First-principles data

We ran r²SCAN on Al3GaSb2Bi2 (Fmm2, orthorhombic) (-1% uniaxial strain along [010]) and found that its strain energy Es is 0.755 meV/atom and its uniaxial stress σ (positive in tension) is -0.793 GPa. We ran SCAN+rVV10 on NiAu2CuSn2 (Immm) and found that its calculated bandgap is 0.00 eV.